DFT results

Calculations on Ca$_{4}$SbAsO (I4mm) with HSE06 + SOC yield an intrinsic Seebeck coefficient at 900 K with DOS scattering of -600 μV/K.

With HSE06 + SOC, we obtain for AgCd$_{2}$AlO$_{4}$ (I$\bar{4}$2m) an intrinsic Seebeck coefficient at 900 K with DOS scattering of -707 μV/K.

Calculations on AgCuInGaTe4 (I-4) with HSE06 + SOC yield an intrinsic Seebeck coefficient at 600 K with DOS scattering of -756 μV/K and an intrinsic Seebeck coefficient at 900 K with DOS scattering of -503 μV/K.

Calculations on HfGeTe$_{4}$ (Cmc2$_{1}$) with r²SCAN + SOC (remark: The undoped crystal's own electrons and holes change the coefficient by 10 μV/K or more up to 10¹⁸ per cm³ at 600 K and up to 10¹⁹ at 900 K, and the second set's often at heavier doping and lower temperature too. Those values hang on the gap, and on giving electrons and holes the same relaxation time. r2SCAN usually makes a gap too narrow. HSE06 gives these bands a gap of 0.64 eV) yield an intrinsic Seebeck coefficient at 300 K with DOS scattering of 361 μV/K, an intrinsic Seebeck coefficient at 600 K with DOS scattering of 205 μV/K and an intrinsic Seebeck coefficient at 900 K with DOS scattering of 140 μV/K.

Calculations on InGa7Sb8 (F-43m) with HSE06 + SOC yield an intrinsic Seebeck coefficient at 300 K with DOS scattering of -683 μV/K, an intrinsic Seebeck coefficient at 600 K with DOS scattering of -331 μV/K and an intrinsic Seebeck coefficient at 900 K with DOS scattering of -225 μV/K.

Calculations on BaCaZnSb$_{2}$ (Cmc2$_{1}$) with r²SCAN + SOC (remark: The undoped crystal's own electrons and holes change the coefficient by 10 μV/K or more up to 10¹⁸ per cm³ at 300 K, up to 10¹⁹ at 600 K and up to 10¹⁹ at 900 K, and the second set's often at heavier doping and lower temperature too. Those values, of which some even have their sign reversed, hang on the gap, and on giving electrons and holes the same relaxation time. r2SCAN usually makes a gap too narrow. HSE06 gives these bands a gap of 0.36 eV) yield an intrinsic Seebeck coefficient at 600 K with DOS scattering of -62 μV/K and an intrinsic Seebeck coefficient at 900 K with DOS scattering of -72 μV/K.

Calculations on SrBiS$_{2}$F (P4/nmm) with HSE06 + SOC yield an intrinsic Seebeck coefficient at 600 K with DOS scattering of -296 μV/K and an intrinsic Seebeck coefficient at 900 K with DOS scattering of -221 μV/K.

With HSE06 + SOC, we obtain for RhIn3 (P42/mnm) an intrinsic Seebeck coefficient at 300 K with DOS scattering of -8 μV/K, an intrinsic Seebeck coefficient at 600 K with DOS scattering of -15 μV/K and an intrinsic Seebeck coefficient at 900 K with DOS scattering of -18 μV/K.

Calculations on TlPt$_{2}$Se$_{3}$ (P$\bar{3}$m1) with HSE06 + SOC yield an intrinsic Seebeck coefficient at 600 K with DOS scattering of 492 μV/K and an intrinsic Seebeck coefficient at 900 K with DOS scattering of 302 μV/K.

Calculations on Bi$_{2}$In$_{2}$Se$_{5}$ (P$\bar{3}$m1) with r²SCAN + SOC (remark: The undoped crystal's own electrons and holes change the coefficient by 10 μV/K or more up to 10²⁰ per cm³ at 300 K, up to 10²¹ at 600 K and up to 10²¹ at 900 K, and the second set's often at heavier doping and lower temperature too. Those values, of which some even have their sign reversed, hang on the overlap, and on giving electrons and holes the same relaxation time. r2SCAN can close a real gap. HSE06 gives these bands no gap) yield an intrinsic Seebeck coefficient at 600 K with DOS scattering of 4 μV/K and an intrinsic Seebeck coefficient at 900 K with DOS scattering of 2 μV/K.

Calculations on 3R-MoTe2 (R3m) with HSE06 + SOC yield an intrinsic Seebeck coefficient at 600 K with DOS scattering of -362 μV/K and an intrinsic Seebeck coefficient at 900 K with DOS scattering of -134 μV/K.

Calculations on Cu2CdGeTe2S2 (Fmm2) with r²SCAN + SOC (remark: The undoped crystal's own electrons and holes change the coefficient by 10 μV/K or more up to 10¹⁸ per cm³ at 300 K, up to 10¹⁹ at 600 K and up to 10²⁰ at 900 K, and the second set's often at heavier doping and lower temperature too. Those values, of which some even have their sign reversed, hang on the gap, and on giving electrons and holes the same relaxation time. r2SCAN usually makes a gap too narrow. HSE06 gives these bands a gap of 0.72 eV) yield an intrinsic Seebeck coefficient at 300 K with DOS scattering of -311 μV/K, an intrinsic Seebeck coefficient at 600 K with DOS scattering of -203 μV/K and an intrinsic Seebeck coefficient at 900 K with DOS scattering of -156 μV/K.

With HSE06 + SOC, we obtain for SrCaAs2 (P-62m) an intrinsic Seebeck coefficient at 300 K with DOS scattering of 415 μV/K, an intrinsic Seebeck coefficient at 600 K with DOS scattering of 178 μV/K and an intrinsic Seebeck coefficient at 900 K with DOS scattering of 49 μV/K.

Calculations on AlSiTe3 (P-31m) with HSE06 + SOC yield an intrinsic Seebeck coefficient at 900 K with DOS scattering of -156 μV/K.

Calculations on ordered Mg$_{0.5}$Cd$_{0.5}$SnP$_{2}$ (I$\bar{4}$) with r²SCAN + SOC yield an intrinsic Seebeck coefficient at 900 K with DOS scattering of -743 μV/K.

With r²SCAN + SOC, we obtain for Sb$_{2}$Se$_{2}$S (R$\bar{3}$m) (remark: The undoped crystal's own electrons and holes change the coefficient by 10 μV/K or more up to 10¹⁸ per cm³ at 300 K, up to 10¹⁹ at 600 K and up to 10²⁰ at 900 K, and the second set's often at heavier doping and lower temperature too. Those values hang on the gap, and on giving electrons and holes the same relaxation time. r2SCAN usually makes a gap too narrow. HSE06 gives these bands a gap of 0.18 eV) an intrinsic Seebeck coefficient at 300 K with DOS scattering of -39 μV/K, an intrinsic Seebeck coefficient at 600 K with DOS scattering of -38 μV/K and an intrinsic Seebeck coefficient at 900 K with DOS scattering of -39 μV/K.

With r²SCAN + SOC, we obtain for Cd3TeO6 (R-3) (remark: The undoped crystal's own electrons and holes change the coefficient by 10 μV/K or more up to 10¹⁸ per cm³ at 900 K, and the second set's often at heavier doping and lower temperature too. Those values hang on the gap, and on giving electrons and holes the same relaxation time. r2SCAN usually makes a gap too narrow. HSE06 gives these bands a gap of 2.44 eV) an intrinsic Seebeck coefficient at 900 K with DOS scattering of -698 μV/K.

With r²SCAN + SOC, we obtain for AgPdO$_{2}$ (P2/m) (remark: The undoped crystal's own electrons and holes change the coefficient by 10 μV/K or more up to 10¹⁸ per cm³ at 300 K, up to 10²⁰ at 600 K and up to 10²¹ at 900 K, and the second set's often at heavier doping and lower temperature too. Those values, of which some even have their sign reversed, hang on the gap, and on giving electrons and holes the same relaxation time. r2SCAN usually makes a gap too narrow. HSE06 gives these bands a gap of 1.23 eV) an intrinsic Seebeck coefficient at 300 K with DOS scattering of -293 μV/K, an intrinsic Seebeck coefficient at 600 K with DOS scattering of -215 μV/K and an intrinsic Seebeck coefficient at 900 K with DOS scattering of -178 μV/K.

Calculations on Ba5Hf4S13 (I4/mmm) with r²SCAN + SOC (remark: The undoped crystal's own electrons and holes change the coefficient by 10 μV/K or more up to 10¹⁹ per cm³ at 900 K, and the second set's often at heavier doping and lower temperature too. Those values hang on the gap, and on giving electrons and holes the same relaxation time. r2SCAN usually makes a gap too narrow. HSE06 gives these bands a gap of 1.37 eV) yield an intrinsic Seebeck coefficient at 600 K with DOS scattering of -788 μV/K and an intrinsic Seebeck coefficient at 900 K with DOS scattering of -526 μV/K.

Calculations on LaBiS$_{3}$ (P2$_{1}$/m) with HSE06 + SOC yield an intrinsic Seebeck coefficient at 900 K with DOS scattering of -616 μV/K.

With r²SCAN + SOC, we obtain for La$_{2}$Cu$_{2}$O$_{2}$SeS (P4mm) an intrinsic Seebeck coefficient at 900 K with DOS scattering of -860 μV/K.

With r²SCAN + SOC, we obtain for BaSr$_{2}$As$_{4}$ (Fdd2) (remark: The undoped crystal's own electrons and holes change the coefficient by 10 μV/K or more up to 10¹⁸ per cm³ at 600 K and up to 10¹⁹ at 900 K, and the second set's often at heavier doping and lower temperature too. Those values, of which some even have their sign reversed, hang on the gap, and on giving electrons and holes the same relaxation time. r2SCAN usually makes a gap too narrow. HSE06 gives these bands a gap of 1.11 eV) an intrinsic Seebeck coefficient at 600 K with DOS scattering of -675 μV/K and an intrinsic Seebeck coefficient at 900 K with DOS scattering of -453 μV/K.

With HSE06 + SOC, we obtain for YAg$_{3}$Te$_{3}$ (R$\bar{3}$) an intrinsic Seebeck coefficient at 900 K with DOS scattering of 621 μV/K.

With r²SCAN + SOC, we obtain for Th$_{3}$Sb$_{4}$ (I$\bar{4}$3d) (remark: The undoped crystal's own electrons and holes change the coefficient by 10 μV/K or more up to 10¹⁹ per cm³ at 300 K, up to 10²⁰ at 600 K and up to 10²⁰ at 900 K, and the second set's often at heavier doping and lower temperature too. Those values hang on the gap, and on giving electrons and holes the same relaxation time. r2SCAN usually makes a gap too narrow. HSE06 gives these bands a gap of 0.07 eV) an intrinsic Seebeck coefficient at 300 K with DOS scattering of -177 μV/K, an intrinsic Seebeck coefficient at 600 K with DOS scattering of -122 μV/K and an intrinsic Seebeck coefficient at 900 K with DOS scattering of -88 μV/K.

Calculations on TbSF (P4/nmm) with r²SCAN + SOC yield an intrinsic Seebeck coefficient at 900 K with DOS scattering of -866 μV/K.

With r²SCAN + SOC, we obtain for vacancy-ordered double perovskite cesium tellurium iodide (remark: The undoped crystal's own electrons and holes change the coefficient by 10 μV/K or more up to 10¹⁸ per cm³ at 900 K, and the second set's often at heavier doping and lower temperature too. Those values hang on the gap, and on giving electrons and holes the same relaxation time. r2SCAN usually makes a gap too narrow. HSE06 gives these bands a gap of 1.58 eV) an intrinsic Seebeck coefficient at 900 K with DOS scattering of -710 μV/K.

With r²SCAN + SOC, we obtain for Ba3SrSn2 (Ibam) (remark: The undoped crystal's own electrons and holes change the coefficient by 10 μV/K or more up to 10¹⁸ per cm³ at 300 K, up to 10¹⁹ at 600 K and up to 10²⁰ at 900 K, and the second set's often at heavier doping and lower temperature too. Those values hang on the gap, and on giving electrons and holes the same relaxation time. r2SCAN usually makes a gap too narrow) an intrinsic Seebeck coefficient at 300 K with DOS scattering of -150 μV/K.

With r²SCAN + SOC, we obtain for MgCdTe2 (P3m1) (remark: The undoped crystal's own electrons and holes change the coefficient by 10 μV/K or more up to 10¹⁸ per cm³ at 900 K, and the second set's often at heavier doping and lower temperature too. Those values hang on the gap, and on giving electrons and holes the same relaxation time. r2SCAN usually makes a gap too narrow. HSE06 gives these bands a gap of 1.52 eV) an intrinsic Seebeck coefficient at 600 K with DOS scattering of -791 μV/K and an intrinsic Seebeck coefficient at 900 K with DOS scattering of -550 μV/K.

Calculations on MgGaAlTe$_{3}$Se (P1) with r²SCAN + SOC yield an intrinsic Seebeck coefficient at 900 K with DOS scattering of -891 μV/K.

Calculations on Sm$_{4}$O$_{4}$Se$_{3}$ (Amm2) with r²SCAN + SOC yield an intrinsic Seebeck coefficient at 900 K with DOS scattering of -699 μV/K.

With r²SCAN + SOC, we obtain for CuMg$_{14}$AlO$_{16}$ (P4/mmm) (remark: The undoped crystal's own electrons and holes change the coefficient by 10 μV/K or more up to 10¹⁹ per cm³ at 900 K, and the second set's often at heavier doping and lower temperature too. Those values, of which some even have their sign reversed, hang on the gap, and on giving electrons and holes the same relaxation time. r2SCAN usually makes a gap too narrow. HSE06 gives these bands a gap of 2.36 eV) an intrinsic Seebeck coefficient at 600 K with DOS scattering of -790 μV/K and an intrinsic Seebeck coefficient at 900 K with DOS scattering of -534 μV/K.

Calculations on YRh$_{3}$C (Pm$\bar{3}$m) with r²SCAN + SOC (remark: The undoped crystal's own electrons and holes change the coefficient by 10 μV/K or more up to 10²⁰ per cm³ at 300 K, up to 10²¹ at 600 K and up to 10²¹ at 900 K, and the second set's often at heavier doping and lower temperature too. Those values, of which some even have their sign reversed, hang on the overlap, and on giving electrons and holes the same relaxation time. r2SCAN can close a real gap. HSE06 gives these bands no gap) yield an intrinsic Seebeck coefficient at 300 K with DOS scattering of 11 μV/K, an intrinsic Seebeck coefficient at 600 K with DOS scattering of 29 μV/K and an intrinsic Seebeck coefficient at 900 K with DOS scattering of 24 μV/K.